DFT-PBEsol gives BeZn4Te5 (I-4m2) a static dielectric constant of 10.9.
DFT-r2SCAN predicts that a neutral Mg-site vacancy in Sr3MgGeN4 (Pnna) (at the Mg-rich extreme) has an E_form of 5.29 eV.
r2SCAN with HSE06 band edges predicts that Co on Te's site in Bi3(TeO6)(BO3) (P63) (remark: further charges may be stable) has a (2+/3+) CTL below the CBM of 3.83 eV, a (+/2+) CTL above the VBM of 0.55 eV, a (+/2+) CTL below the CBM of 3.48 eV, a (−/+) CTL above the VBM of 0.84 eV and a (−/+) CTL below the CBM of 3.19 eV.
r2SCAN+SOC gives electrons in rhombohedral NaAsF6 (R-3) a peak relaxation-time-normalized power factor at 300 K of 3.9 ×10¹⁰ W/(m K² s), a peak relaxation-time-normalized power factor at 600 K of 10 ×10¹⁰ W/(m K² s) and a peak relaxation-time-normalized power factor at 900 K of 18 ×10¹⁰ W/(m K² s).